Calculated properties

Crystal & Space group & System & lab value & Method & Remark & Calculated VBM–CBM gap [eV] \\
\hline
CsNpPuCl6 & P-31c & - & - & r2SCAN+U & - & 0.67 \\
PuB12 & Fm-3m, #225 & +3% uniaxial strain along [001] & - & r2SCAN meta-GGA & - & 0.00 \\
SrFeO6I(11-20) surface & P312, #149 & 7.8 Å film & - & r2SCAN+rVV10 & not the ground state & 0.63 \\
V2CSn MAX phase & - & - & - & HISS & - & 0.00 \\
ordered VI0.5Cl2.5 & P1, #1 & - & - & HSE06 hybrid DFT & - & 2.42 \\
Li2PbMnBr6 & R3 & - & - & HSE06 hybrid DFT & - & 4.24 \\
PuPt3 & P4/mmm, #123 & - & PuPt3 (AuCu3 type, Pm-3m): band gap = 0 eV (metallic, no gap) & HISS & not the ground state & 0.00 \\
Na2CdGe2Se6 & Cc, #9 & on the r2SCAN+rVV10 structure & - & G0W0 from r2SCAN & - & 3.04 \\
KLi2As & R3m & on the lattice of KLi2P & - & HSE06 hybrid DFT & - & 0.82 \\
Cs6Ag3AuI2 & I4mm, #107 & - & - & DFT-LDA & - & 0.46 \\
Cs3Bi2ScS6 & C2/m & - & - & r2SCAN+rVV10 & - & 2.13 \\
Ca6AgAuIn4 & I4/mmm, #139 & - & - & vdW-DF3-opt2 & - & 0.00 \\
HSbS2 & C2/m, #12 & - & - & ωB97X & - & 6.42 \\
Ga5As3Se3 & Pmm2, #25 & on the lattice of Ga5P3Se3 & unstrained Ga2.5As1.5Se1.5 (alloy, sphalerite, F-43m): band gap = 1.6 eV (conductivity and Hall vs temperature) & GLLB-SC & - & 1.63 \\
stannite CuZn2GaS4 & - & - & - & HSE06 hybrid DFT & - & 2.58 \\
Zn18NiS18 & P3m1, #156 & - & - & HSE06 hybrid DFT & - & 1.89 \\
ZnGaAlGeN4 & Pc, #7 & - & - & HSE06 hybrid DFT & - & 3.72 \\
YOs3O9 & P2_1/m, #11 & - & - & HSE06 hybrid DFT & - & 1.41 \\
ZnInAsTe & R3m, #160 & - & - & G0W0 with spin-orbit coupling & - & 0.94 \\
C12H15BrN2O2 & P2_1/m, #11 & - & - & HSE06 hybrid DFT & - & 4.18 \\
YSc3Te6 & Fdd2, #43 & - & - & r2SCAN+rVV10 & - & 0.34 \\
RbKAu2SeS & Amm2 & - & - & DFT-LDA & - & 1.68 \\
Sr2IrCuN2 & Pmmm, #47 & - & - & HSE06 hybrid DFT & - & 0.00 \\
Ag3Sn2Ge3P6 & I-43m, #217 & - & - & HSE06 hybrid DFT & - & 0.50 \\
Ni3Cu5 & R-3m, #166 & - & - & r2SCAN meta-GGA & - & 0.00 \\
Ba3Fe2HfO9 & P-3m1, #164 & - & - & r2SCAN+U & - & 0.00 \\
Ag3PbGe4P6 & Fmm2, #42 & - & - & r2SCAN meta-GGA & - & 0.64 \\
Ba4ScU3O12 & C2/m, #12 & - & - & HSE06 hybrid DFT & - & 1.83 \\
CsVWO6 & Imma, #74 & - & - & HSE06 hybrid DFT & - & 2.86 \\
BiAuIn4Se8 & R3m, #160 & - & - & HSE06 hybrid DFT & - & 0.31 \\
Ba2Pd6SiB & R-3m, #166 & - & - & r2SCAN meta-GGA & - & 0.00 \\
Li2TbSbSe4 & P2/m & - & - & r2SCAN meta-GGA & 4f levels left out & 1.36 \\